Simulation summary

r2SCAN+rVV10 predicts that the VIr3 (110)/cobalt disilicide (110) interface has a W_sep of 5.11 J m-2, a shortest interatomic distance across the interface of 2.35 Å and a ΔΦ (VIr3 relative to CoSi2) of -0.254 eV.

r2SCAN+rVV10 gives Pm-3m YbIn(111) on P-3c1 Mg4Nb2O9(0001) (remark: this method failed a lab check: work of separation) a W_sep of 1.95 J m-2.

r2SCAN+rVV10 predicts that the bismuth (01-12)/zirconium silicate (110) interface (remark: this method failed a lab check: work of separation) has a W_sep of 0.33 J m-2.

r2SCAN+rVV10 gives the t-ZrO2 (100)/potassium chloride (110) interface a W_sep of 0.83 J m-2, a shortest interatomic distance across the interface of 2.54 Å and a dipole potential step across the interface of 0.68 eV.

r2SCAN+rVV10 gives the cadmium telluride (110)/zinc tin antimonide (110) interface a W_sep of 0.96 J m-2, a shortest interatomic distance across the interface of 2.65 Å and a potential energy step across the interfacial dipole layer of -0.02 eV.

r2SCAN+rVV10 gives the samarium (0001)/calcium fluoride (110) interface (remark: this method failed a lab check: work of separation) a W_sep of 0.82 J m-2.

r2SCAN+rVV10 predicts that I4/mcm Cr5B3(112) on Pnnm Bi2O2S(110) (remark: this method failed a lab check: work of separation) has a W_sep of 2.84 J m-2.

r2SCAN+rVV10 predicts that NiAl(110) on YB-ended YB2(11−21) (aluminium diboride structure) has a W_sep of 2.98 J m-2, a W_adh (upper limit 2 × metal surface energy) of 2.98 J m-2, a contact angle θ of 60 deg and an equilibrium interface separation deq of 1.44 Å.

r2SCAN+rVV10 predicts that the molybdenum disilicide (101)/zinc monoarsenide (001) interface (remark: this method failed a lab check: work of separation) has a W_sep of 1.65 J m-2.

r2SCAN+rVV10 gives the NdZn (110)/palladium ditelluride (0001) interface a W_sep of 2.09 J m-2, a shortest interatomic distance across the interface of 2.69 Å and a ΔΦ (NdZn relative to PdTe2) of -1.56 eV.

r2SCAN+rVV10 gives Fm-3m Ag(111) on Fm-3m Rb2PtCl6(111), fit 3 (remark: this method failed a lab check: work of separation) a W_sep of 0.640 J m-2.

r2SCAN+rVV10 predicts that the ruthenium diboride (110) (ruthenium diboride structure)–lead (111) interface has a W_sep of 1.55 J m-2, a W_adh (upper limit 2 × metal surface energy) of 0.93 J m-2, a contact angle θ of 0 deg and an equilibrium interface separation deq of 2.26 Å.